Task: estimate the r2SCAN+SOC result for cubic Al1 Si1 W6 in Pm-3, no. 200.
Answer: unit cell volume 120.7 Å³ and number of atoms in the cell 8

Task: estimate the PET-OMAD-S (machine-learned potential) result for Hf2RuSi2 in C2/m.
Answer: unit cell volume 323.9 Å³ and number of formula units Z 4

Task: estimate the r2SCAN+D3(BJ) result for trigonal O5 S1 Ti3 in P31m, no. 157.
Answer: unit cell volume (9 atoms) 125.2 Å³

Task: estimate the r²SCAN result for TiSiO4 in P63mc.
Answer: unit cell volume (Z = 2) 245.5 Å³ and volume per atom 20.46 Å³

Q: What does r2SCAN+rVV10 give for monoclinic Au5 Be1 Sb3 V1 in Cm, no. 8?
A: The unit cell volume (160 atoms) is 3149 Å³.

Task: estimate the GGA-PBE result for hexagonal B2 Mg1 Ni3 in P6_222, no. 180.
Answer: unit cell volume (18 atoms) 181.3 Å³

Task: estimate the DFT-LDA result for rhombohedral GeTe.
Answer: unit cell volume (hexagonal axes) 152.2 Å³ and number of formula units Z 3

Task: estimate the GGA-PBE result for rhombohedral Cd1 P2 Sn1 in R3m, no. 160.
Answer: unit cell volume (hexagonal axes, Z = 3) 318.2 Å³ and volume per atom 26.51 Å³

Q: What does r2SCAN+rVV10 give for hexagonal B1 N1 Zn1 in P-6m2, no. 187?
A: The unit cell volume (Z = 1) is 35.52 Å³ and the volume per atom is 11.84 Å³.

Q: What does r2SCAN+SOC give for hexagonal Cu1 La1 Mg1 in P-62m, no. 189?
A: The unit cell volume (Z = 3) is 222.8 Å³ and the volume per atom is 24.76 Å³.

Task: estimate the optB86b-vdW result for trigonal Se1 Te1 in P3_121, no. 152.
Answer: unit cell volume (6 atoms) 173.6 Å³

Task: estimate the HSE result for tetragonal Bi2 Cd1 Sn1 in I-42d, no. 122.
Answer: unit cell volume (Z = 4) 610.4 Å³ and volume per atom 38.15 Å³